{"formula": "tetragonal intermetallic Y₂Cu₃ZnAl₄", "sg": "P-4m2", "xc": "r2SCAN", "formation energy [eV/atom]": -0.45}
{"formula": "orthorhombic tantalum palladium silicide (Ta₂PdSi₂)", "sg": "Immm", "case": "lattice fixed to that of Zr₂PdSi₂", "xc": "HSE06", "lowest optical phonon at the zone centre (negative if imaginary) [cm⁻¹]": 20.41}